First-principles data

Compound, Symmetry, experimental value, Theory, Result
MgAl2Te3Se, "P1, No. 1", -, HSE06, electronic contribution to the dielectric constant 5.99; index of refraction 2.45; birefringence 0.048; reflectance R (hν < Eg) 0.176; electronic polarisability 31.8 Å³ per formula unit
MgMnGe2O6, "C2/c, No. 15", -, HSE06, electronic contribution to the dielectric constant 3.32; index of refraction 1.82; birefringence 0.041; reflectance R (hν < Eg) 0.085; electronic polarisability 11.9 Å³ per formula unit
ZnAl2VO6, "C2/c, No. 15", -, HSE06, electronic contribution to the dielectric constant 3.61; index of refraction 1.90; birefringence 0.124; reflectance R (hν < Eg) 0.096; electronic polarisability 12.1 Å³ per formula unit
MgHfIrAl, "F-43m, No. 216", -, HSE06, electronic contribution to the dielectric constant 15.5; index of refraction 3.94; birefringence 0.000; reflectance R (hν < Eg) 0.354; electronic polarisability 12.9 Å³ per formula unit
TlClO4, Pnma, "refractive index 1.6427 (at 589 nm, least principal value)", r2SCAN, electronic contribution to the dielectric constant 2.75; ionic part of the relative permittivity 7.76; index of refraction 1.66; birefringence 0.008; reflectance R (hν < Eg) 0.061; electronic polarisability 8.81 Å³ per formula unit
BaBi2O6, "P-31m, No. 162", -, HSE06, electronic contribution to the dielectric constant 3.76; index of refraction 1.94; birefringence 0.275; reflectance R (hν < Eg) 0.102; electronic polarisability 18.0 Å³ per formula unit